Simulation summary

HfScIr2 (P4_2/mmc, #131)
functional: PBEsol
unit-cell volume (Z = 4): 268.1 Å³
volume per atom: 16.76 Å³

C2H6Cl5SeTa (Cmc2_1, #36)
functional: HSE06+D3
unit-cell volume: 1082 Å³
number of formula units Z: 4

Li4CuFeO4 (P2/m, #10)
functional: MACE-MPA-0 (machine-learned potential)
unit-cell volume: 100.3 Å³
number of formula units Z: 1

Pb3Cd2SeTe4 (R-3m, #166)
functional: MACE-MPA-0 (machine-learned potential)
unit-cell volume (hexagonal axes, 30 atoms): 947.0 Å³